{"formula": "BaPbNb2N2O4", "sg": "No. 107", "xc": "HSE", "calculated energy gap [eV]": 2.30}